Calculated properties

Formula; Symmetry; System; Method; Remark; Result
tetragonal InCuSiS₄; I4̄; S vacancy; r2SCAN with HSE06 band edges; -; "zero phonon line (hole capture at charge -1) 2.48 eV; relaxation energy (hole capture at charge -1) 0.46 eV; mean phonon energy (hole capture at charge -1) 27 meV; lower bound on the Huang Rhys factor (hole capture at charge -1) 17.1; classical barrier to nonradiative capture (hole capture at charge -1) 2.24 eV; emission peak if radiative (hole capture at charge -1) 2.02 eV"
KNdS2; R-3m; Mg on Nd's site; r2SCAN+rVV10 with HSE06 band edges; further charges may be stable; "zero phonon line (electron capture at charge 0) 2.39 eV; relaxation energy (electron capture at charge 0) 0.98 eV; mean phonon energy (electron capture at charge 0) 24 meV; lower bound on the Huang Rhys factor (electron capture at charge 0) 40.2; classical barrier to nonradiative capture (electron capture at charge 0) 0.50 eV; emission peak if radiative (electron capture at charge 0) 1.40 eV"
monoclinic Zr₂CaF₁₀; C2/c; F vacancy, Wyckoff position 4e at (0, 0.32, 0.25); r2SCAN with HSE06 band edges; -; "zero phonon line (hole capture at charge 0) 6.75 eV; relaxation energy (hole capture at charge 0) 1.71 eV; mean phonon energy (hole capture at charge 0) 47 meV; lower bound on the Huang Rhys factor (hole capture at charge 0) 36.3; classical barrier to nonradiative capture (hole capture at charge 0) 3.71 eV; emission peak if radiative (hole capture at charge 0) 5.04 eV"
monoclinic AlInTe₃; Cc; In vacancy; r2SCAN+rVV10 with HSE06 band edges; -; "zero phonon line (hole capture at charge -2) 1.00 eV; relaxation energy (hole capture at charge -2) 0.45 eV; mean phonon energy (hole capture at charge -2) 9 meV; lower bound on the Huang Rhys factor (hole capture at charge -2) 49.8; classical barrier to nonradiative capture (hole capture at charge -2) 0.17 eV; emission peak if radiative (hole capture at charge -2) 0.55 eV"
monoclinic benchrotrene; P2₁/m; Cl replacing O, 4f position, fractional coordinates 0.43, 0.06, 0.28; r2SCAN+rVV10 with HSE06 band edges; -; "zero phonon line (electron capture at charge +1) 2.55 eV; relaxation energy (electron capture at charge +1) 0.78 eV; mean phonon energy (electron capture at charge +1) 79 meV; lower bound on the Huang Rhys factor (electron capture at charge +1) 9.8; classical barrier to nonradiative capture (electron capture at charge +1) 1.02 eV; emission peak if radiative (electron capture at charge +1) 1.78 eV"
monoclinic TaLaBa₂O₆; C2/m; Ba vacancy; r2SCAN with HSE06 band edges; further charges may be stable; "zero phonon line (electron capture at charge -1) 3.97 eV; relaxation energy (electron capture at charge -1) 1.43 eV; mean phonon energy (electron capture at charge -1) 54 meV; lower bound on the Huang Rhys factor (electron capture at charge -1) 26.4; classical barrier to nonradiative capture (electron capture at charge -1) 1.12 eV; emission peak if radiative (electron capture at charge -1) 2.53 eV"
monoclinic SrBa₅O₆; C2/m; N replacing O, atomic position 4i: 0.26, 0, 0.75; r2SCAN with HSE06 band edges; -; "zero phonon line (hole capture at charge -1) 2.23 eV; relaxation energy (hole capture at charge -1) 0.78 eV; mean phonon energy (hole capture at charge -1) 33 meV; lower bound on the Huang Rhys factor (hole capture at charge -1) 23.4; classical barrier to nonradiative capture (hole capture at charge -1) 0.67 eV; emission peak if radiative (hole capture at charge -1) 1.45 eV"
WS2; P-6m2; Cl on S's site, site 2h at 1/3 2/3 0.08; r2SCAN+rVV10 with HSE06 band edges; -; "zero phonon line (hole capture at charge 0) 1.16 eV; relaxation energy (hole capture at charge 0) 0.34 eV; mean phonon energy (hole capture at charge 0) 24 meV; lower bound on the Huang Rhys factor (hole capture at charge 0) 14.2; classical barrier to nonradiative capture (hole capture at charge 0) 0.50 eV; emission peak if radiative (hole capture at charge 0) 0.82 eV"